Calculated properties

Ca2AgFeO3Se [P4/nmm], neutral Ag vacancy, Ag-rich; r²SCAN (remark: Another defect let the crystal relax to a form that is 8 meV per atom lower, so the crystal is unstable at 0 K, and these numbers are for the undistorted form); unrelaxed formation energy 0.59 eV
FeCo7 [Fmmm], neutral Co vacancy, site 16j at 0.25 0.25 0.13, Co-rich; r²SCAN; unrelaxed formation energy 1.85 eV; change of net moment -1.4 μB